Q: What does DFT-r2SCAN give for Hf9Mo4Si (space group P63/mmc)?
A: The density of states at the Fermi level is 0.60 per eV per atom.

Q: What does r²SCAN with HSE06 band edges give for a N-on-C substitution in rhombohedral tetraboron carbide (Wyckoff 6c, x = 0, y = 0, z = 0.11, in the chemical potential limit that most favors the defect)?
A: The defect formation energy at the valence band maximum (q = +1) is 1.46 eV, the defect formation energy at the valence band maximum (q = 0) is 3.01 eV and the defect formation energy at the valence band maximum (q = -1) is 5.63 eV.

Q: What does DFT-r2SCAN give for tetragonal Mn3Co4Sb (space group I4/mmm, #139) (remark: metallic, and in good metals electrons carry most of the heat)?
A: The K/G is 1.75, the longitudinal sound velocity v_L is 6.21 km/s, the shear sound velocity is 3.53 km/s, the Debye velocity is 3.93 km/s, the Debye temperature (Θ_D) is 505 K and the minimum phonon thermal conductivity is 1.4 W/m·K.

Q: What does r²SCAN+rVV10 shifted to the HSE06 gap give for monoclinic ZnAs2F8 (space group C2/c, #15)?
A: The index of refraction at 589 nm along a principal axis tilted 5° from a is 1.56, the n_b(589 nm) is 1.64 and the RI at 589 nm (close to the ab-plane normal) is 1.64.

Task: estimate the DFT-HSE06 result for InAl3N2Sb2 (space group R3m).
Answer: mean atomic volume 20.0 Å3/atom

Q: What does DFT-HSE06 give for monoclinic MgV3O8 (space group Cm, #8)?
A: The calculated bandgap is 1.80 eV.

Q: What does r²SCAN+rVV10 give for melt-quenched amorphous silicon-carbon-hydrogen (60 at.% Si, 10 at.% C and 30 at.% H, 1.992 g/cm3) (remark: a learned potential made the glass; the alloy has partly unmixed)?
A: The minimum thermal conductivity κ_min at 300 K from the Cahill model is 1.1 W/m·K, the high-temperature minimum thermal conductivity (Cahill model) is 1.3 W/m·K, the longitudinal sound velocity is 6.81 km/s and the transverse sound velocity v_t is 3.94 km/s.

Task: estimate the DFT-HSE06 result for antifluorite dilithium sulfide.
Answer: calculated bandgap 4.33 eV

Task: estimate the r²SCAN + spin-orbit coupling result for Cs2Ag2HgCl6 (space group R-3m).
Answer: valence-band spin splitting Δ_v 0.00 meV, k-linear spin-splitting coefficient of the valence band 0.00 eV Å, SOC-induced conduction-band spin splitting 0.00 meV and linear spin-splitting coefficient of the conduction band 0.00 eV Å

Task: estimate the DFT-r2SCAN result for FePt2 (space group I4/mmm).
Answer: main component V_zz of the EFG tensor at Fe 2.08 ×10²¹ V/m² and quadrupole asymmetry parameter for iron 0.00

Q: What does optB88-vdW give for cubic MgSrRh4 (space group F-43m, #216) (remark: doubtful: it includes the strain energy of another functional's geometry)?
A: The formation energy per atom is -0.26 eV/atom.

Task: estimate the r²SCAN+rVV10 result for orthorhombic Ba2YInSe5 (space group Cmc2_1, #36).
Answer: electron effective mass along a 0.18 m₀, electron effective mass along the c axis 0.28 m₀ and m_e*[010] 0.51 m₀

Task: estimate the r²SCAN+rVV10 shifted to the HSE06 gap result for triclinic C18H14N2O4 (space group P-1, #2).
Answer: direct absorption onset at α = 1 μm⁻¹ 4.08 eV, calculated blueshift of the absorption onset from the bandgap 0.03 eV, direct absorption onset at α = 10 μm⁻¹ 4.16 eV, coefficient of direct absorption for 589 nm light 0.00 per μm and ideal solar conversion efficiency of a 0.5 micron thick PV cell without phonon-assisted absorption 0.0 %

Q: What does r²SCAN+D3(BJ) give for a neutral In vacancy in rhombohedral CuInHf2O6 (space group R3, #146) (40-atom supercell)?
A: The mean outward displacement of first-shell atoms from the defect site is 0.136 Å and the maximum change in position of a host atom is 0.999 Å.

Task: estimate the DFT-r2SCAN result for monoclinic MoTe2O7 (space group P2_1/c, #14) (600 K).
Answer: lattice thermal conductivity along the a axis within a single 100 nm grain 1.1 W/m·K, lattice contribution to the thermal conductivity along b within one grain of size 100 nm 0.91 W/m·K and c-axis lattice thermal conductivity of a single 100 nm grain 1.1 W/m·K

Task: estimate the DFT-r2SCAN result for tetragonal HfZrPdAg (space group P4mm, #99).
Answer: main component V_zz of the EFG tensor at Hf 11.9 ×10²¹ V/m², quadrupole asymmetry parameter for hafnium 0.00, magnitude of the Hf quadrupole coupling constant 971 MHz, highest Hf NQR frequency 208 MHz, main component V_zz of the EFG tensor at Zr 3.66 ×10²¹ V/m² and quadrupole asymmetry parameter for zirconium 0.00

Q: What does r²SCAN+rVV10 shifted to the HSE06 gap give for cubic Cs2NaAcI6 (space group Fm-3m, #225)?
A: The refractive index extrapolated to infinite wavelength is 1.84, the ion-clamped dielectric constant is 3.38, the optical constant n at 589 nm is 1.89, the Abbe number is 22, the direct absorption onset at α = 1 μm⁻¹ is 4.89 eV and the calculated blueshift of the absorption onset from the bandgap is 0.24 eV.

Task: estimate the r²SCAN with HSE06 band edges result for a Ti interstitial in B-ditantalum pentoxide.
Answer: E(3+/4+) - E_VBM 3.43 eV, E_CBM - E(3+/4+) 1.26 eV, E(2+/3+) - E_VBM 3.76 eV, E_CBM - E(2+/3+) 0.94 eV, E(+/2+) - E_VBM 3.98 eV and E_CBM - E(+/2+) 0.71 eV

Task: estimate the DFT-r2SCAN result for rhombohedral NaSc4N3 (space group R-3m, #166).
Answer: mean atomic volume 15.6 Å3/atom

Task: estimate the DFT (LDA) result for a neutral O vacancy (1-fold site) in trigonal SrHfV2O8 (space group P-3m1, #164) (36-atom supercell).
Answer: cell spin magnetic moment 2 μ_B and highest spin magnetic moment among all atomic sites 1.724 μ_B

Task: estimate the r²SCAN+rVV10 result for niobium(110) in contact with magnesium titanate (10−14) (ilmenite type) (remark: this method failed a lab check: a work of adhesion's change between two substrates).
Answer: ideal work of separation (W_sep) 1.84 J/m2, work of adhesion (capped at twice the metal surface energy) 1.84 J/m2 and contact angle 105 degrees

Task: estimate the DFT-r2SCAN result for orthorhombic CaPd2Sn (space group Pmmn, #59).
Answer: reflectance at 450 nm 42 %, reflectance at 550 nm 53 %, reflectance at 633 nm 64 % and reflectance at 650 nm 65 %

Q: What does r²SCAN+rVV10 with HSE06 band edges give for silicon carbide (110) (F-43m)/lanthanum zirconate (110)?
A: The valence band offset (SiC relative to La2Zr2O7) is 1.34 eV and the conduction band offset (SiC relative to La2Zr2O7) is -1.99 eV.

Q: What does r²SCAN+rVV10 give for monoclinic C9H14Cl2OTi (space group P2_1, #4)?
A: The E(VB) − E(VB−1) is 0.00 eV.

Q: What does r²SCAN+rVV10 give for tetragonal KLiLaTe4 (space group P4/nmm, #129)?
A: The DOS(E_F) (with SOC) is 0.27 per eV per atom.

Q: What does DFT-r2SCAN give for orthorhombic YScNi10 (space group Pmmm, #47)?
A: The plasma energy is 4.19 eV, the rms Fermi velocity ⟨v_F²⟩^(1/2) is 3.46 ×10⁵ m/s, the figure of merit ρ_0λ is 11.2 ×10⁻¹⁶ Ω m², the minimum plasma frequency is 3.95 eV, the highest plasma frequency ω_p in any direction is 4.58 eV and the ρ_0λ along the best axis is 8.99 ×10⁻¹⁶ Ω m².

Task: estimate the DFT-r2SCAN result for SrB2O4 (space group P21/c) (at 600 K).
Answer: median group velocity of heat-carrying phonons along the direction of highest thermal conductivity 2.6 km/s and median phonon scattering time for heat-carrying modes in the direction of best heat conduction 3.9 ps

Q: What does r²SCAN+rVV10 with HSE06 band edges give for RbNdO2(10-14)/InGaP2(100) [zincblende (110)], lattice match 2 (remark: 4f levels left out)?
A: The valence band offset (RbNdO2 relative to InGaP2) is -2.24 eV and the conduction band offset (RbNdO2 relative to InGaP2) is 0.772 eV.

Q: What does G₀W₀@r²SCAN give for trigonal Ag3Au2In (space group P-3m1, #164)?
A: The inelastic lifetime τ of 2 eV electrons in the G0W0 approximation is 21.3 fs, the inelastic mean free path (IMFP) of 2 eV electrons from G₀W₀ is 26.0 nm, the inelastic mean free path (IMFP) of 5 eV electrons from G₀W₀ is 4.9 nm, the hot-hole lifetime at 2 eV (G0W0) is 14.3 fs and the G0W0 hole inelastic mean free path at 2 eV is 12.8 nm.

Task: estimate the PET-OMat-S (machine-learned potential) result for rhombohedral ScInS2 (space group R3m, #160).
Answer: mean atomic volume 22.9 Å3/atom

Task: estimate the DFT-r2SCAN result for Y2Co3Ru (space group P63/mmc).
Answer: reflectance at 450 nm 60 %, reflectance at 550 nm 57 %, reflectance at 633 nm 58 % and reflectance at 650 nm 58 %

Task: estimate the r²SCAN with HSE06 band edges result for the Mg self-interstitial in triclinic magnesium pyrovanadate (remark: further charges may be stable).
Answer: ZPL energy for hole capture by the +1 charge state 2.72 eV and emission linewidth at 300 K for hole capture by the +1 charge state 0.73 eV